{"formula": "LaCuBr4", "sg": "C2/c", "xc": "r2SCAN+rVV10", "effective mass of electrons at an angle of 15° to the normal of the ab plane [m_0]": 49}
{"formula": "Cu2ZnSiSe3S", "sg": "Cm", "xc": "r2SCAN meta-GGA", "electron effective mass along b [m_0]": 0.16, "electron effective mass at 6° from the a axis [m_0]": 0.16, "effective mass of electrons at an angle of 6° to the normal of the ab plane [m_0]": 0.19}
{"formula": "La(CN2)F", "sg": "Cmcm", "xc": "r2SCAN meta-GGA", "electron effective mass along b [m_0]": 0.91, "electron effective mass along the c axis [m_0]": 0.91, "electron mass parallel to the a-axis [m_0]": 1.2}
{"formula": "PN4H8Cl", "sg": "Pbcn", "xc": "r2SCAN+rVV10", "electron effective mass along b [m_0]": 0.47, "electron mass parallel to the a-axis [m_0]": 0.49, "electron effective mass along the c axis [m_0]": 0.50}
{"formula": "Sr2AlSbSe5", "sg": "Cmc21", "xc": "r2SCAN+rVV10", "electron mass parallel to the a-axis [m_0]": 0.20, "electron effective mass along b [m_0]": 3.9, "electron effective mass along the c axis [m_0]": 5.1}
{"formula": "Li3Mn2PaSe6", "sg": "C2/m", "xc": "r2SCAN meta-GGA", "electron effective mass along b [m_0]": 50}
{"formula": "C12H5N5O2S6", "sg": "P-1", "xc": "r2SCAN+rVV10", "electron effective mass m* along a direction tilted 12° from the reciprocal axis b* [m_0]": 3.3, "electron effective mass along a direction 16° from [001] [m_0]": 6.4, "effective mass of conduction electrons along a direction inclined 12° to the reciprocal lattice vector a* [m_0]": 44}
{"formula": "RbAg2VBr6", "sg": "P1", "xc": "r2SCAN+U+rVV10", "electron effective mass at 8° from [111] [m_0]": 2.9, "electron effective mass at 9° from [1−10] [m_0]": 5.0, "effective mass of electrons at an angle of 18° to the normal of the ab plane [m_0]": 10}
{"formula": "La4O3N2", "sg": "C2/m", "xc": "r2SCAN meta-GGA", "electron effective mass at 16° from the a axis [m_0]": 0.66, "electron effective mass along b [m_0]": 0.95, "effective mass of electrons at an angle of 16° to the normal of the ab plane [m_0]": 3.8}
{"formula": "C9H10N4O3", "sg": "P-1", "xc": "r2SCAN+rVV10", "electron effective mass at 4° from the a axis [m_0]": 2.0, "electron effective mass m* along a direction tilted 7° from the reciprocal axis b* [m_0]": 5.5}
{"formula": "MgCrO3", "sg": "P-1", "xc": "r2SCAN+U", "electron effective mass at 4° from [1−1−1] [m_0]": 2.0, "electron effective mass at 23° from [110] [m_0]": 8.3, "electron effective mass at 19° from [101] [m_0]": 13}
{"formula": "LiAlO2", "sg": "P41212", "xc": "r2SCAN meta-GGA", "effective mass of conduction electrons within the a–b plane [m_0]": 0.49, "electron effective mass along the c axis [m_0]": 0.52}